DFT results

CeCoSi3 in I4mm by DFT (PBEsol) → net magnetization 0.00 μ_B/atom
Ca2Ru5B4 in Fmmm by DFT (r2SCAN) → net magnetization 0.00 μ_B/atom
Fe2LaGe in P63/mmc, #194 by LAK → net magnetization 1.12 μ_B/atom
Nb5Se4 in I4/m, #87 by r²SCAN+rVV10 → net magnetization 0.00 μ_B/atom
Sn3Gd5O in I4/mcm, #140 by DFT (r2SCAN) → net magnetization 4.22 μ_B/atom
TaCO4 in Cmmm, #65 by r²SCAN+rVV10 → net magnetization 0.00 μ_B/atom
CrMnRuAs in F-43m, (110) surface, 8.3 Å film by BEEF-vdW → net magnetization 1.83 μ_B/atom
Zn3TeSe2 in P3m1, #156 by r²SCAN+rVV10 → net magnetization 0.00 μ_B/atom
SnCrSrBaO6 in F-43m, #216, +3% biaxial strain in the (001) plane, other dimensions held by MS0 → net magnetization 0.20 μ_B/atom
Fe5Co3 in Pn-3m by DFT (r2SCAN) → net magnetization 2.40 μ_B/atom
AuZnAg2Cl6 in P1, #1 by r²SCAN+rVV10 → net magnetization 0.00 μ_B/atom
CuMg3Sc4 in P4/mmm, #123 by DFT (r2SCAN) → net magnetization 0.00 μ_B/atom